Simulation summary

[r²SCAN + spin-orbit coupling] Al2Se4Sr [Cccm], electrons as charge carriers: maximum power factor divided by relaxation time at 300 K = 13 ×10¹⁰ W/(m K² s)
[r²SCAN] Mg4Pd2Au3 [C2/m]: electronic density of states N(EF) with SO coupling = 0.26 per eV per atom
[rVV10] Ag2BiBr4Cl2Na [P1] (remark: doubtful: it includes the strain energy of another functional's geometry): mixing enthalpy with respect to R3 NaAg2BiBr6 and R3 NaAg2BiCl6 = 1.045 meV atom⁻¹
[r²SCAN] Co2LaY [Pmc2_1]: max. atomic-sphere spin moment ms = 1.56 μB, avg. spin splitting (VBM − 1 eV to VBM) = 0.045 eV, mean spin-splitting energy over the first 1 eV of the unoccupied bands = 0.035 eV, maximum spin polarisation of the current = 21 %, energy difference E_non-AM − EAM between the most stable non-altermagnetic and altermagnetic orders = 6.9 meV per magnetic atom